DFT results

r2SCAN meta-GGA run on Hf2Si in I4/mcm finished: cell volume = 222.4 Å³, number of atoms in the cell = 12
DFT (PBE) run on HfZr2NbO8 in I-4 finished: cell volume (Z = 2) = 272.9 Å³
DFT (PBEsol) run on body-centered cubic Mo finished: cell volume = 30.61 Å³, number of atoms in the cell = 2
MS-B86bl run on Ba2Ag4InSi3 in P-4m2 finished: cell volume = 229.8 Å³, number of formula units Z = 1
HSE06 hybrid DFT run on La5AgS8 in I-4 finished: cell volume (28 atoms) = 657.2 Å³, volume per atom = 23.47 Å³
r2SCAN+rVV10 run on Li2Si2O5 in Ccc2 finished: cell volume = 401.8 Å³, number of formula units Z = 4
r2SCAN+rVV10 run on HfGeO4 in I41/a finished: cell volume (24 atoms) = 246.0 Å³, volume per atom = 10.25 Å³
MACE-MPA-0 (machine-learned potential) run on In2O3 in P-421c finished: cell volume = 322.1 Å³, number of atoms in the cell = 20
r2SCAN meta-GGA run on GeO2 in I41/amd finished: cell volume (Z = 4) = 124.0 Å³
PBEsol+D3(BJ) run on Zn2Cd4SeTe5 in Pmm2 finished: cell volume = 356.0 Å³, number of formula units Z = 1
DFT (PBEsol) run on spinel MgGa2O4 finished: cell volume = 594.6 Å³, number of formula units Z = 8
HSE03 run on Sr2Pd4ZnGe3 in P-4m2 finished: cell volume (Z = 1) = 198.6 Å³